Calculated properties

formula & symmetry & system & theory & workfunction [eV] \\
\hline
IrZn$_8$ & - & (100)-oriented film, roughly 8 Å in thickness, a {110} face of the cubic parent, outermost zinc substituted with cadmium & HISS+SOC & 3.92 \\
orthorhombic Hf$_5$ZnSnSb$_2$(100) & Cmcm, no. 63 & - & r²SCAN & 4.19 \\
tetragonal HfAu(101) & P4/nmm, no. 129 & top layer Au, then Au & r²SCAN & 4.44 \\
hexagonal BaFe$_2$Al$_9$(11-20) & P6/mmm, no. 191 & top layer 2 Al, then BaFe$_2$Al$_3$ & r²SCAN & 3.64 \\